Computed values

r²SCAN run on Ta9WGa6C2 [P312] finished: average volume per atom = 14.9 Å³ per atom
r²SCAN run on InAl2F9 (01-12) [P-3c1, No. 165] finished: E_surf = 0.94 J/m^2
r²SCAN run on RbAmO2 [P6_3/mmc, No. 194] finished: imaginary part of the interband dielectric function at 0.5 eV = 0.03, imaginary part of the interband dielectric function at 0.75 eV = 0.90, imaginary part of the interband dielectric function at 1 eV = 5.6, imaginary part of the interband dielectric function at 1.25 eV = 0.76, imaginary part of the interband dielectric function at 1.5 eV = 0.57, imaginary part of the interband dielectric function at 2 eV = 0.98
r²SCAN run on La2MgRh2 [Immm, No. 71] finished: number of 5d electrons per lanthanum atom in filled states = 2.2, La 5d-band center vs. EF (occupied states) = -2.18 eV, number of 4f electrons per lanthanum atom in filled states = 0.2, La 4f-band center vs. EF (occupied states) = -1.85 eV, number of 4d electrons per rhodium atom in filled states = 8.5, Rh 4d-band center vs. EF (occupied states) = -2.27 eV
r²SCAN run on YTh3P4 [Pm-3m, No. 221] finished: Fermi-level density of states = 0.45 per eV per atom
r²SCAN run on NbV6W2 [P-1, No. 2] finished: mean Bader effective charge QB of Nb = -0.27 e, mean Bader effective charge QB of V = 0.34 e, mean Bader effective charge QB of W = -0.89 e
r²SCAN run on KAuC2 [P4/mmm] finished: bulk modulus B = 40 GPa
r2SCAN+U run on Ti2VO2(PO4)2 [P2_1/c, No. 14] finished: bulk modulus B = 109 GPa
r2SCAN with HSE06 band edges run on lanthanum silver oxysulfide (LaAgOS) [P4/nmm, No. 129], V_Ag (remark: The perfect crystal gains by a distortion that a defect or a carrier set off in another calculation, so it is probably unstable at 0 K, and these numbers are for the undistorted form) finished: (0/-1) defect level above the top of the valence band = 0.02 eV, (0/-1) defect level below the bottom of the conduction band = 2.35 eV
r²SCAN run on Ni2Pt5Ge [Pbam, No. 55] finished: principal EFG component Vzz at the Ni site = -5.13 ×10²¹ V/m², ηQ(Ni) = 0.10, Ni quadrupolar coupling magnitude = 20.1 MHz, Ni NQR frequency ν_NQR (highest line) = 10.1 MHz, principal EFG component Vzz at the Ge site = 7.58 ×10²¹ V/m², ηQ(Ge) = 0.47
r2SCAN with HSE06 band edges run on BaV8O21 [P-1, No. 2], Si_V, site multiplicity 2, Wyckoff letter i, coordinates 0.46, 0.18, 0.08 finished: no. of unpaired electrons for defect charge +2 = 1, no. of unpaired electrons for defect charge +1 = 0.00, no. of unpaired electrons for defect charge 0 = 1, no. of unpaired electrons for defect charge -1 = 0.00
r²SCAN run on Pt5AlGe [P4/mmm, No. 123] finished: lightness (L*) = 83, CIE 1976 a* coordinate = 2, CIE 1976 a,b chroma = 4
r2SCAN+rVV10 run on amorphous Al74Ge14Si12 oxide (remark: a learned potential made the glass) finished: density (d) = 3.393 g cm⁻³, E = 141.428 GPa, mean cation coordination number = 4.590, mean bond length = 1.798 Å, energy of formation from the elements = -2.936 eV per atom
r2SCAN+rVV10 with HSE06 band edges run on VO(PO4) [P4/n], interstitial H, in the growth that favours it most (remark: further charges may be stable) finished: formation energy (EF = Eg/2) = -0.32 eV
r²SCAN run on KNaZnO2 [C2/c, No. 15] finished: B/G = 3.66, longitudinal sound velocity vL = 4.88 km s⁻¹, transverse speed of sound = 2.18 km s⁻¹, average sound speed v_avg = 2.46 km s⁻¹, θ_Debye = 298 K, κ_min = 0.85 W/m·K
r²SCAN run on LaIr4Ge6 [I-42m, No. 121] finished: elastic stiffness C11 = 283 GPa, elastic stiffness C12 = 89.1 GPa, elastic stiffness C13 = 98.8 GPa, elastic stiffness C33 = 318 GPa, elastic stiffness C44 = 81.0 GPa, elastic stiffness C66 = 24.2 GPa
r²SCAN run on ordered Ba0.5Sr0.5GaGe [P6_3/mmc, No. 194] finished: reflectance dip wavelength = 470 nm, dip reflectance = 37 %
r2SCAN+rVV10 run on film of Bi12SiO20 (100) on SrGd2O4 (001) finished: work per unit area to separate the interface into two free surfaces = 1.17 J/m^2, shortest interatomic distance across the interface = 2.25 Å, interfacial dipole energy = 0.56 eV
r2SCAN+rVV10 run on film of NbRu (111) on BaZrO3 (100), fit 2 finished: shortest interatomic distance across the interface = 2.06 Å, interfacial dipole energy = 0.502 eV
r²SCAN run on Sr3Cu2TaO9 [P-3m1] finished: maximum sphere-projected spin moment = 0.42 Bohr magnetons
PET-OMAD-S+D3(BJ) (machine-learned potential) run on InBiTeSe [R3m, No. 160], (1+1) SL finished: average volume per atom = 27.9 Å³ per atom
r²SCAN run on Na3CaCe2S6 [C2/m] finished: magnetic moment per atom = 0.00 μ_B/atom
r2SCAN+U run on Sr8Fe2Ru2O13 [C2/m, No. 12] finished: energy above the ground-state hull = 73 meV atom⁻¹, theoretical density = 5.51 g cm⁻³
r2SCAN+rVV10 and r2SCAN run on Li2In2GeSe6 [Cc, No. 9] finished: electron Fröhlich coupling constant = 0.958, electron polaron stabilization energy = 25 meV, effective mass of the electron polaron = 0.40 m₀, hole Fröhlich parameter αh = 1.74, polaron binding energy Ep (holes) = 47 meV, h⁺ polaron eff. mass = 1.5 m₀
MS2 run on BeCd3Te2Se2 [Cmm2] (remark: doubtful: it includes the strain energy of another functional's geometry) finished: formation enthalpy = -0.49 eV per atom
r²SCAN run on Sr2AgAu4Sn3 [P-4m2, No. 115] finished: theoretical density = 9.63 g cm⁻³
r²SCAN run on NiGeP3 [Cc, No. 9] finished: imaginary part of the interband dielectric function at 3 eV = 14, imaginary part of the interband dielectric function at 5 eV = 14
r²SCAN run on Y3Au2Ga7 [Cmmm, No. 65] finished: number of 4p electrons per gallium atom in filled states = 2.2, Ga 4p-band center vs. EF (occupied states) = -3.29 eV
r2SCAN+U run on MgMnSiO5 [P-1, No. 2], at 300 kelvin finished: κph ∥ a = 3.6 W/m·K, lattice thermal conductivity along the b axis = 3.2 W/m·K, lattice thermal conductivity along the c axis = 2.9 W/m·K
r2SCAN+D3(BJ) run on In3P2As (100) [C2, No. 5], t_film = 18.9 Å finished: CBM depth below vacuum = 4.12 eV
r²SCAN run on Pd8AlBi2 [C2/m, No. 12] finished: imaginary part of the interband dielectric function at 0.5 eV = 90, imaginary part of the interband dielectric function at 0.75 eV = 55, imaginary part of the interband dielectric function at 1 eV = 40, imaginary part of the interband dielectric function at 1.25 eV = 37, imaginary part of the interband dielectric function at 1.5 eV = 29, imaginary part of the interband dielectric function at 2 eV = 19
MACE-MPA-0 (machine-learned potential) run on VAu3 [P4/nmm] (remark: doubtful: it relaxed to a cell whose proportions differ from the given one's by over 8%) finished: bulk modulus B = 135 GPa